DFT results

(001)-oriented TiAg2Au surface [P2/m]
functional: r²SCAN
work function: 4.3 eV

K3NaTe4 [Immm]
functional: r2SCAN+rVV10
m*_DOS (electrons): 1.6 m0
300 K effective density of conduction-band states NC: 5.2e+19 per cm³
splitting between the lowest and second-lowest conduction bands: 0.13 eV
mh: 1.1 m0
hole DOS mass mdh: 1.2 m0
effective density of states in the valence band at 300 K: 3.2e+19 per cm³

CuBSeS [I212121]
functional: r2SCAN+SOC
Sa (undoped, 900 K): -487 μV K⁻¹
Sb (undoped, 900 K): -543 μV K⁻¹
intrinsic Scc(900 K): -640 μV K⁻¹

InAl2As2P [Cm]
functional: DD-r2SCANH+SOC
calculated band gap Eg: 1.7 eV